orthorhombic RhScSrS4 in Pnma, No. 62 | r²SCAN | unit cell volume: 560.6 Å³ | number of atoms in the cell: 28 | volume per atom: 20.02 Å³
Cu2WSe4 in P-42m | rev-vdW-DF2 | unit cell volume (Z = 1): 167.3 Å³ | volume per atom: 23.90 Å³
Y2Ni5Zn12 in R-3m | r²SCAN | unit cell volume (hexagonal axes): 818.5 Å³ | number of formula units Z: 3 | volume per atom: 14.36 Å³
rhombohedral Co3IrGeSi3 in R3, No. 146 | SevenNet-l3i5 (machine-learned potential) | unit cell volume (hexagonal axes): 288.0 Å³ | number of formula units Z: 3 | volume per atom: 12.00 Å³